crystal	space group	theory	result
HgMoO4 (mercuric molybdate)	I4_1/a	r²SCAN	unit cell volume (24 atoms) 311.8 Å³; volume per atom 12.99 Å³
rhombohedral gallium(III) fluoride	-	PET-OMat-S+D3(BJ) (machine-learned potential)	cell volume V (hexagonal axes) 286.2 Å³; number of formula units Z 6
Se2 Te1 Zn3	Imm2	Stillinger-Weber (force field)	unit-cell volume 297.0 Å³; number of formula units Z 2
Au1 F6 Pt1	C2/m	r²SCAN	volume of the unit cell 241.9 Å³; number of atoms in the cell 16
Mg1 Sc4 Si2	Cmcm	r²SCAN	unit cell volume 2979 Å³; number of atoms in the cell 140; volume per atom 21.28 Å³
Be1 Bi3 P1 S4	P-43m	PET-OMat-S (machine-learned potential)	cell volume (9 atoms) 223.9 Å³
Ga1 In2 O6 Sc1	R3	optB88-vdW	volume of the conventional unit cell (hexagonal axes) 363.6 Å³; number of formula units Z 3; volume per atom 12.12 Å³
CdZnW2O8	P2	GGA-PBE	unit cell volume (12 atoms) 147.7 Å³
K3Bi2CrSe6	C2/m	r2SCAN+rVV10	unit-cell volume 666.2 Å³; number of formula units Z 2
Al1 Ti3 Zn1	Cmcm	GGA-PBEsol	volume of the conventional unit cell (Z = 4) 312.0 Å³; volume per atom 15.60 Å³
Hf1 N6 W1 Zr4	C2/m	HSE	conventional cell volume 318.8 Å³; number of atoms in the cell 24
Ca1 Pt2 Zn3	P6/mmm	r2SCAN+D3(BJ)	volume of the unit cell 102.1 Å³; number of formula units Z 1
Mo8Co	I4/mmm	GGA-PBEsol	unit cell volume (Z = 2) 267.9 Å³
Cs3La2TbS6	C2/m	r2SCAN+rVV10	conventional cell volume 746.9 Å³; number of atoms in the cell 24; volume per atom 31.12 Å³
Bi1 C2 O6 Sb1	R3m	r2SCAN+rVV10	unit cell volume (hexagonal axes, 30 atoms) 389.2 Å³
Cu5 Rh1	P4/mmm	PET-MAD-S 1.6 (machine-learned potential)	cell volume (6 atoms) 71.62 Å³
MgZn3Te4	P63mc	MACE-MPA-0 (machine-learned potential)	conventional cell volume 498.1 Å³; number of atoms in the cell 16
Mg3CdZn12S16	I-43m	r²SCAN	unit cell volume 1309 Å³; number of formula units Z 2
Ba2 In3 La1	Cmmm	r²SCAN	unit-cell volume (Z = 4) 864.2 Å³; volume per atom 36.01 Å³
Eu1 Ge1 K1 S4	P2_1	HSE	unit cell volume (Z = 2) 373.2 Å³; volume per atom 26.66 Å³
Al1 C2 Zr1	P4/mmm	HISS+SOC	cell volume V (4 atoms) 46.36 Å³
Al5 Ti2	C2/m	r2SCAN+rVV10	unit-cell volume (14 atoms) 221.4 Å³
Gd1 Mg1 Pt1	P-62m	GGA-PBE	cell volume (9 atoms) 197.5 Å³; volume per atom 21.95 Å³
Ru1 Si3 W2	P1	r²SCAN	cell volume 1001 Å³; number of atoms in the cell 72